At the r²SCAN level, Li4TeO5 (space group P-1) shows a C11 of 204 GPa, a C12 of 21.0 GPa, a C13 of 35.7 GPa, a C22 of 174 GPa, a C23 of 40.5 GPa and a C33 of 200 GPa.
According to r²SCAN, Zr2CoCuZn (space group P21/m) has a C44 of 59.1 GPa, a C55 of 32.8 GPa, a C66 of 63.4 GPa, a C15 of -18.0 GPa, a C25 of 5.8 GPa and a C35 of 13.5 GPa.
At the r²SCAN level, ErNi3Al9 (space group R32) shows a C11 of 234 GPa, a C12 of 67.0 GPa, a C13 of 47.9 GPa, a C33 of 245 GPa, a C44 of 84.3 GPa and a C14 of 0.2 GPa.
At the r2SCAN+rVV10 level, Pd(BF4)2 (space group C2/m) shows a C46 of -6.5 GPa.
According to r²SCAN, Ti2Ir2Sn (space group P4/mbm) has a C11 of 267 GPa, a C12 of 182 GPa, a C13 of 113 GPa, a C33 of 375 GPa, a C44 of 78.4 GPa and a C66 of 66.3 GPa.
At the r²SCAN level, ScMgGa4 (space group Immm) shows a C44 of 50.0 GPa, a C55 of 40.0 GPa and a C66 of 60.2 GPa.
At the r2SCAN+rVV10 level, monoclinic Na3YCl6 (space group P21/c) shows a C46 of 0.0 GPa.
At the r²SCAN level, MnGaB (space group Cmmm) shows a C11 of 283 GPa, a C12 of 76.0 GPa, a C13 of 61.0 GPa, a C22 of 237 GPa, a C23 of 60.8 GPa and a C33 of 208 GPa.
According to r2SCAN+rVV10, RbAgHfTe3 (space group P21/m) has a C46 of 1.4 GPa.
According to r²SCAN, Sr2Rh4ZnGa3 (space group P-4m2) has a C11 of 159 GPa, a C12 of 64.5 GPa, a C13 of 88.0 GPa, a C33 of 141 GPa, a C44 of 39.3 GPa and a C66 of 39.6 GPa.
At the r2SCAN+U level, Ca2Mn(PO4)2·2H2O (space group P-1) shows a C45 of 0.3 GPa, a C46 of 2.5 GPa and a C56 of 3.2 GPa.
According to r2SCAN+rVV10, Y6RuI10 (space group P-1) has a C45 of 1.7 GPa, a C46 of -0.8 GPa and a C56 of -0.5 GPa.
At the r²SCAN level, AcH2 (space group Fm-3m) shows a C11 of 82.0 GPa, a C12 of 43.8 GPa and a C44 of 47.4 GPa.
At the r²SCAN level, Zn3Al2 (space group P21/m) shows a C11 of 160 GPa, a C12 of 44.0 GPa, a C13 of 62.1 GPa, a C22 of 179 GPa, a C23 of 47.0 GPa and a C33 of 159 GPa.
At the r2SCAN+U level, MnSe2O5 (space group C2/c) shows a C46 of 4.7 GPa.
At the r2SCAN+rVV10 level, La4AuAsS2 (space group P2/m) shows a C46 of 16.7 GPa.
At the r2SCAN+rVV10 level, CuV2F12 (space group P-1) shows a C24 of 4.7 GPa, a C25 of -1.8 GPa, a C26 of 9.0 GPa, a C34 of 1.4 GPa, a C35 of 0.5 GPa and a C36 of -2.7 GPa.
At the r²SCAN level, MgZr2Rh3 (space group Cmmm) shows a C44 of 60.2 GPa, a C55 of 63.0 GPa and a C66 of 57.7 GPa.
At the r2SCAN+U level, Nd2NiMnO6 (space group P21/c) shows a C11 of 299 GPa, a C12 of 146 GPa, a C13 of 132 GPa, a C22 of 224 GPa, a C23 of 108 GPa and a C33 of 315 GPa.
According to r²SCAN, LiSr2NH2 (space group Pnma) has a C11 of 87.8 GPa, a C12 of 18.5 GPa, a C13 of 12.2 GPa, a C22 of 102 GPa, a C23 of 32.1 GPa and a C33 of 38.2 GPa.
According to r²SCAN, L21 LaAg2In has a C11 of 96.8 GPa, a C12 of 59.9 GPa and a C44 of 21.3 GPa.
At the r²SCAN level, LaHfO2N (space group I212121) shows a C44 of 89.9 GPa, a C55 of 96.6 GPa and a C66 of 86.6 GPa.
According to r²SCAN, BaY2TiN4 (space group Cmcm) has a C44 of 48.1 GPa, a C55 of 90.0 GPa and a C66 of 58.7 GPa.
According to r²SCAN, Y2NbIr3 (space group P63/mmc) has a C11 of 304 GPa, a C12 of 107 GPa, a C13 of 130 GPa, a C33 of 320 GPa and a C44 of 39.1 GPa.
At the r²SCAN level, Ti2Ni2Rh (space group P4/mbm) shows a C11 of 268 GPa, a C12 of 199 GPa, a C13 of 136 GPa, a C33 of 287 GPa, a C44 of 67.9 GPa and a C66 of 75.7 GPa.
According to r²SCAN, Fe2Co3 (space group C2/m) has a C44 of 113 GPa, a C55 of 95.2 GPa, a C66 of 115 GPa, a C15 of -20.8 GPa, a C25 of 36.6 GPa and a C35 of -14.6 GPa.
According to r²SCAN, Ta6FeIn (space group Pm-3) has a C11 of 358 GPa, a C12 of 98.5 GPa and a C44 of 65.7 GPa.
According to r²SCAN, Sc6Ge2SbTe3 (space group C2/m) has a C44 of 64.3 GPa, a C55 of 41.0 GPa, a C66 of 37.1 GPa, a C15 of 10.7 GPa, a C25 of -5.4 GPa and a C35 of -4.3 GPa.
At the r²SCAN level, Sc12Co5Ga (space group Immm) shows a C44 of 37.5 GPa, a C55 of 40.2 GPa and a C66 of 39.4 GPa.
According to r²SCAN, La2GeWO8 (space group I-4) (remark: elastically unstable) has a C16 of -58.1 GPa.
According to r²SCAN, Li2Nb4O11 (space group C2/c) has a C11 of 170 GPa, a C12 of 160 GPa, a C13 of 87.0 GPa, a C22 of 281 GPa, a C23 of 81.1 GPa and a C33 of 271 GPa.
According to r²SCAN, MnFe3As4 (space group Pm) has a C44 of 69.2 GPa, a C55 of 88.6 GPa, a C66 of 91.9 GPa, a C15 of -0.5 GPa, a C25 of 0.8 GPa and a C35 of -1.5 GPa.